DFT results

With PET-MAD, by thermodynamic integration, we obtain for Cu₂Mg₂SiZn in Cmcm a heat of fusion by a universal potential of 91.8 kJ/mol and a change of volume on melting by a universal potential of 8.4 %.